Simulation summary

Ag$_3$TaSe$_4$ (100) in P-43m, No. 215
functional: r²SCAN+rVV10
surface ionization energy: 4.58 eV

AgAuS in P21/m, (100) surface
functional: r²SCAN
surface ionization energy: 5.52 eV